DFT results

[r2SCAN+U] Ag2FeAlO4 (space group P-3m1): mean Bader charge (Ag) = 0.52 e, mean Bader charge (Fe) = 1.91 e, mean Bader charge (Al) = 2.58 e, mean Bader charge (O) = -1.39 e